## As₄Se₂S₃ [C2/c]
r2SCAN+D4 results
formation energy: -0.1 eV per atom

## NpAg₃Se₄ [C2/m]
r²SCAN results
formation energy: -0.7 eV per atom